Boltzmann transport at a constant relaxation time (r²SCAN's bands fitted to HSE06's, with spin-orbit coupling) predicts that PbBa3O (P63/mmc) (temperature: 300, bands: hse06) has a S (undoped, T = 300 K) of 64 μV K⁻¹.